Calculated properties

Q: What does r²SCAN+rVV10 give for TlSn$_{3}$Te$_{4}$ (Cmmm)?
A: The density is 6.97 g/cm³, the energy above competing phases is 14 meV/atom, the cohesive energy is 3.10 eV/atom and the states at Fermi level is 0.42 per eV per atom.

Q: What does r2SCAN meta-GGA give for Mg2LaTaO6 (R-3) (at 10 GPa)?
A: The change in volume is -5.359 %.